formula  symmetry  method  result
cubic tin diselenide  Fd3̄m, No. 227  MACE-MPA-0 (machine-learned potential)  unit cell volume (Z = 16) 1341 Å³
trigonal Nb₂TiO₆  P3̄m1, No. 164  SevenNet-0 (machine-learned potential)  unit cell volume (Z = 1) 91.65 Å³; volume per atom 10.18 Å³